Task: estimate the r²SCAN result for AgCd4P11 [F-43m].
Answer: volume 22.3 Å³/atom

Q: What does r²SCAN give for rhombohedral Ca<sub>3</sub>YNi<sub>8</sub> [#160] (remark: the magnetic order is undecided)?
A: The largest atomic moment is 0.22 μB, the magnetisation is 0.09 T, the size of the spin polarisation at Fermi level is 32 % and the lead of parallel spins over the best other order is 2 meV per magnetic atom.

Task: estimate the PBEsol result for tetragonal CaPd<sub>2</sub>GeSi [#107].
Answer: energy of formation -0.80 eV/atom

Q: What does r²SCAN give for tetragonal K<sub>2</sub>Ga<sub>3</sub> [#139]?
A: The energy of formation is -0.23 eV/atom.

Task: estimate the r²SCAN result for hexagonal CoGe [#191].
Answer: colour CIELAB (L*) 75, colour CIELAB (a*) 8, colour CIELAB (b*) 10 and colour CIELAB (C*) 13

Task: estimate the r2SCAN+U result for Ba3Fe2Ta6O21 [C2/c].
Answer: sizes of spin moments (with spin-orbit coupling, Fe) 3.94 μB

Q: What does r²SCAN give for CuCrS2 [R3m]?
A: The vibrational free energy (50 K) is 41 meV/atom, the vibrational free energy (100 K) is 38 meV/atom, the vibrational free energy (200 K) is 23 meV/atom, the vibrational free energy (298 K) is -1 meV/atom, the vibrational free energy (600 K) is -118 meV/atom and the vibrational free energy (1000 K) is -331 meV/atom.

Task: estimate the PBEsol+D3(BJ) result for the (111) surface of antifluorite Mg2Ge [Fm-3m] (11.0 Å film).
Answer: calculated smallest direct gap 0.814 eV
Measurements on bulk Mg2Ge (antifluorite, Fm-3m) find a smallest direct gap of 1.64 eV (E0 transition at k = 0, tentative assignment, electroreflectance).

Q: What does r2SCAN+rVV10 give for monoclinic Bi<sub>3</sub>Sb<sub>2</sub> [#8]?
A: The states at the Fermi level per eV per atom of its element (Bi 6s) is 0.005, the states at the Fermi level per eV per atom of its element (Bi 6p) is 0.016, the states at the Fermi level per eV per atom of its element (Sb 5s) is 0.002 and the states at the Fermi level per eV per atom of its element (Sb 5p) is 0.036.

Task: estimate the r²SCAN result for rhombohedral InGa<sub>2</sub>AlO<sub>6</sub> [#148].
Answer: volume 10.5 Å³/atom

Q: What does r²SCAN give for Pt2WO5 [Pm]?
A: The calculated band gap is 0.00 eV.

Task: estimate the r²SCAN result for hexagonal PrRhSn [#189].
Answer: mean interband ε2 from 800 to 2500 nm 25

Task: estimate the PBEsol result for tetragonal MgAgZn<sub>2</sub> [#139].
Answer: phonon-limited resistivity at 300 K 6.8 μΩ cm

Q: What does r²SCAN give for In3Al3P5Bi [Cm]?
A: The lowest optical phonon at the zone centre (negative if imaginary) is 39.76 cm⁻¹.

Q: What does r²SCAN give for tetragonal MgPd<sub>2</sub>Ga [#123]?
A: The energy of formation is -0.69 eV/atom.

Q: What does PET-OMat-S (machine-learned potential) give for tetragonal LaTi<sub>2</sub>Zn [#99]?
A: The lowest optical phonon at the zone centre (negative if imaginary) is 82.97 cm⁻¹.

Task: estimate the r²SCAN result for hexagonal Y<sub>3</sub>Mg<sub>3</sub>Ag<sub>2</sub>Au [#189].
Answer: interband ε2 (3 eV) 7.3 and interband ε2 (5 eV) 4.9

Q: What does r²SCAN give for monoclinic Na<sub>2</sub>MnSn<sub>2</sub>S<sub>6</sub> [#12]?
A: The sizes of spin moments (with spin-orbit coupling, Mn) is 4.37 μB.

Q: What does r2SCAN+U+rVV10 give for monoclinic MnFe<sub>2</sub>Cl<sub>8</sub> [#12]?
A: The mean electron mass is 16.00 m_e.

Q: What does r2SCAN + SOC give for HoPdBi [F-43m] (remark: The undoped crystal's own electrons and holes change the coefficient by 10 μV/K or more up to 10¹⁹ per cm³ at 300 K, up to 10²⁰ at 600 K and up to 10²⁰ at 900 K, and the second set's often at heavier doping and lower temperature too. Those values, of which some even have their sign reversed, hang on the gap, and on giving electrons and holes the same relaxation time. In the DFT code and without spin-orbit coupling, HSE06 gives these bands a gap of 0.15 eV)?
A: The undoped Seebeck coefficient (300 K) is -39 μV/K, the undoped Seebeck coefficient (600 K) is -41 μV/K and the undoped Seebeck coefficient (900 K) is -43 μV/K.

Q: What does r²SCAN give for BaInBrF [Cmcm]?
A: The net moment is 0.00 μB/atom.

Task: estimate the optB86b-vdW result for rhombohedral Sb.
Answer: bulk modulus 40 GPa
In the lab, it shows a bulk modulus of 40.4 GPa (trigonal, single crystal, 295 K, Reuss value from single-crystal elastic constants).

Task: estimate the r²SCAN result for NbCoRu [P63/mmc].
Answer: bulk modulus 249 GPa

Q: What does r2SCAN+rVV10 give for Sn(100) on CaF<sub>2</sub>(110) (remark: this method failed a lab check: a work of adhesion's change between two substrates)?
A: The work of separation is 0.340 J/m², the work of adhesion (at most twice the metal's surface energy) is 0.344 J/m² and the contact angle is 115 degrees.